Computed values

formula  space group  functional  result
TaNb3  Fm-3m  PET-OMAD-S (machine-learned potential)  conventional cell volume (16 atoms) 281.4 Å³
PtSnIrS5  P-1, no. 2  r2SCAN+rVV10  conventional cell volume (16 atoms) 332.6 Å³; volume per atom 20.79 Å³
HgS  P42/mnm  r2SCAN meta-GGA  conventional cell volume 218.7 Å³; number of formula units Z 4
Pt2Bi3  P63/mmc, no. 194  r2SCAN meta-GGA  conventional cell volume 249.8 Å³; number of formula units Z 2; volume per atom 24.98 Å³
TaVC2  P4/mmm  DFT-LDA  conventional cell volume (Z = 1) 39.53 Å³
CsYBe2Cl8  R-3  r2SCAN+rVV10  conventional cell volume (hexagonal axes, Z = 3) 905.8 Å³
RhPd2Al3  P-3m1, no. 164  r2SCAN meta-GGA  conventional cell volume (6 atoms) 83.34 Å³
MoRe5B2  Amm2, no. 38  r2SCAN meta-GGA  conventional cell volume 198.7 Å³; number of formula units Z 2
Be2I3Cl  Cm, no. 8  r2SCAN+rVV10  conventional cell volume 386.4 Å³; number of formula units Z 2
In3BP2Sb2  Cm, no. 8  DFT (PBEsol)  conventional cell volume (Z = 2) 403.1 Å³; volume per atom 25.19 Å³
CoNi3PtGe  P3m1, no. 156  DFT (PBEsol)  conventional cell volume (Z = 1) 70.34 Å³
Be8SnTe10  P2221  r2SCAN+rVV10  conventional cell volume (38 atoms) 930.6 Å³
Pd3TeS2  R32, no. 155  HSE06 hybrid DFT  conventional cell volume (hexagonal axes) 642.8 Å³; number of atoms in the cell 36
HoMgPt  P-62m, no. 189  r2SCAN meta-GGA  conventional cell volume (Z = 3) 187.4 Å³
Mn2IrCo2PtAl2  P-4m2, no. 115  HSEsol  conventional cell volume (Z = 1) 104.3 Å³
Pb2CSn  P-4m2, no. 115  PET-OMAD-S (machine-learned potential)  conventional cell volume (Z = 1) 104.6 Å³; volume per atom 26.15 Å³